Computed values

* LiAuF6 (P21/c), element: Li, temperature: 600, vacancies: 2: PET-MAD, by classical dynamics (remark: an upper limit) log10 of the Li tracer diffusion coefficient (or its upper bound) at 600 K with 2% Li vacancies, from MD with a universal interatomic potential -6.70 cm²/s, log₁₀ σ_Li (ionic, 600 K, 2% of Li sites vacant, universal-potential MD, value or upper limit) -2.26 S/cm